We ran hybrid DFT (HSE06) on LaCoPO in P4/nmm, no. 129 and found that its free path beyond which half of the heat is carried at 300 K by the Boltzmann equation in HSE06 is 48.7 nm and its share of the heat-carrying phonons' scattering that is by four-phonon collisions at 300 K by the Boltzmann equation in HSE06 is 5.8 %.

We ran hybrid DFT (HSE06) on B8 AlP and found that its free path beyond which half of the heat is carried at 300 K by the Boltzmann equation in HSE06 is 8.5 nm, its share of the heat-carrying phonons' scattering that is by four-phonon collisions at 300 K by the Boltzmann equation in HSE06 is 7.0 % and its rise in the lattice thermal conductivity in HSE06 at 300 K with one isotope of each element is 0 %.